Computed values

With HSE06, we obtain for PdCuZn (I4mm) (remark: doubtful: it relaxed to a cell whose proportions differ from the given one's by over 8%) a formation energy of -0.38 eV per atom.
Calculations on the copper gold antimonide Cu<sub>5</sub>Au<sub>6</sub>Sb (P2/m, No. 10) with r2SCAN yield a formation energy of 0.02 eV per atom.
With SevenNet-0 (machine-learned potential), we obtain for Ca2TaNO3 (Cmcm) a formation energy of -2.58 eV per atom.
With r2SCAN, we obtain for the copper platinum fluoride CuPtF<sub>6</sub> (P-1, No. 2) a formation energy of -1.66 eV per atom.
Calculations on the barium magnesium tin antimonide Ba<sub>2</sub>Mg<sub>4</sub>Sn<sub>3</sub>Sb (P-4m2, No. 115) with r2SCAN yield a formation energy of -0.61 eV per atom.
Calculations on the indium telluride In<sub>6</sub>Te<sub>7</sub> (P2<sub>1</sub>/m, No. 11) with r²SCAN+rVV10 yield a formation energy of -0.38 eV per atom.
With SevenNet-l3i5 (machine-learned potential), we obtain for Ga<sub>2</sub>Al<sub>6</sub>N<sub>7</sub>P (P3m1, No. 156) a formation energy of -1.07 eV per atom.
With r2SCAN, we obtain for the barium lanthanum copper oxide BaLaCuO<sub>4</sub> (I4mm, No. 107) a formation energy of -2.41 eV per atom.
With r2SCAN, we obtain for the calcium copper tungsten oxide Ca<sub>2</sub>CuWO<sub>6</sub> (P2<sub>1</sub>/c, No. 14) a formation energy of -2.50 eV per atom.
Calculations on Sn6As5 (C2/m) with r²SCAN+rVV10 yield a formation energy of 0.00 eV per atom.
Calculations on the lithium yttrium selenide LiYSe<sub>2</sub> (P3m1, No. 156) with r2SCAN yield a formation energy of -1.96 eV per atom.
Calculations on zirconyl carbonate (Pbca, No. 61) with r²SCAN+rVV10 yield a formation energy of -2.59 eV per atom.
With PBEsol, we obtain for delafossite AgRhO2 (R-3m) a formation energy of -0.58 eV per atom.
With HSE06, we obtain for Ta4InSe4S4 (F-43m) (remark: doubtful: it includes the strain energy of another functional's geometry) a formation energy of -0.99 eV per atom.
With r2SCAN, we obtain for iron(II) tantalate (C2/m, No. 12) a formation energy of -2.66 eV per atom.
Calculations on yttrium indium oxide (P6<sub>3</sub>cm, No. 185) with r²SCAN+D3(BJ)-ATM yield a formation energy of -2.90 eV per atom.
Calculations on intermetallic ScZrBi (I4/mmm, No. 139) with AM05 yield a formation energy of -0.53 eV per atom.
Calculations on F$_6$KNa$_2$U (R3) with r²SCAN+U yield a formation energy of -3.33 eV per atom.
Calculations on a random solid solution of Pb<sub>0.745</sub>Ca<sub>0.255</sub>S (Fm-3m, No. 225) with r²SCAN+rVV10 yield a formation energy of -1.12 eV per atom.
With r2SCAN, we obtain for MgIr2Zn3Si2 (P3m1) a formation energy of -0.51 eV per atom.
Calculations on the zirconium molybdenum nitride Zr<sub>2</sub>Mo<sub>3</sub>N<sub>5</sub> (P-6m2, No. 187) with optB88-vdW (remark: doubtful: it includes the strain energy of another functional's geometry) yield a formation energy of -0.92 eV per atom.
With r2SCAN, we obtain for intermetallic SrPdCu<sub>2</sub> (Pmmn, No. 59) a formation energy of -0.25 eV per atom.
With LDA, we obtain for Cd<sub>3</sub>HgS<sub>3</sub>Se (R3m, No. 160) a formation energy of -0.53 eV per atom.
Calculations on intermetallic CaY<sub>2</sub>Au<sub>3</sub> (P4/mmm, No. 123) with r2SCAN yield a formation energy of -0.90 eV per atom.
With r²SCAN+SOC, we obtain for Cu<sub>2</sub>HgGeSSe<sub>3</sub> (Cm, No. 8) a formation energy of -0.33 eV per atom.
With PET-OMat-S (machine-learned potential), we obtain for SnPb3Se4 (Cm) (remark: doubtful: it includes the strain energy of another functional's geometry) a formation energy of -0.53 eV per atom.
Calculations on intermetallic NiAg<sub>2</sub>In<sub>4</sub> (R-3m, No. 166) with PBEsol yield a formation energy of 0.00 eV per atom.
With MACE-MPA-0 (machine-learned potential), we obtain for the thallium telluride Tl<sub>2</sub>Te<sub>5</sub> (C2/m, No. 12) a formation energy of -0.17 eV per atom.
Calculations on In<sub>3</sub>As<sub>2</sub>N (I-4m2, No. 119) with PBEsol yield a formation energy of 0.02 eV per atom.
With r²SCAN+rVV10, we obtain for Sb<sub>2</sub>XeF<sub>14</sub> (P-1, No. 2) a formation energy of -1.96 eV per atom.
With r2SCAN, we obtain for titanium sesquisulfide (P2<sub>1</sub>/m, No. 11) a formation energy of -1.62 eV per atom.
Calculations on the dysprosium thulium germanide Dy<sub>2</sub>Tm<sub>3</sub>Ge<sub>4</sub> (P2<sub>1</sub>/c, No. 14) with r2SCAN yield a formation energy of -1.00 eV per atom.